First-principles data

We ran DFT-PBEsol on neutral Fe_Co in Co4FeZr in F-43m, cubic (24-atom cell, chemical potentials of the pure elements) and found that its ΔEf is 0.0 eV.

We ran DFT-HSE06 on neutral Na_Ag in AgAsNa2S4 in I-4, tetragonal (32-atom cell, chemical potentials of the pure elements) (remark: doubtful: it includes the strain energy of another functional's geometry) and found that its ΔEf is -1.8 eV.

We ran DFT-r2SCAN on neutral v_Ga in Ag3AlGa2Se6 in I-4, tetragonal (Wyckoff position 2d at (0, 0.5, 0.75), in the Ga-rich limit) and found that its ΔEf is 3.9 eV.

When neutral v_Bi in BiC2PZr4 in P-6m2, hexagonal (Bi-rich growth conditions) is calculated with DFT-r2SCAN, the ΔEf is 0.9 eV.

When neutral v_Pd (site 3 of 4) in Nb2Pd9Y in I4/mmm, tetragonal (24-atom cell, chemical potentials of the pure elements) is calculated with r2SCAN+D3(BJ)-ATM, the ΔEf is 2.0 eV.

We ran DFT-r2SCAN on neutral v_Cu in Ba2Cu2O3 in C2/m, monoclinic (Cu-rich growth conditions) and found that its ΔEf is 1.5 eV.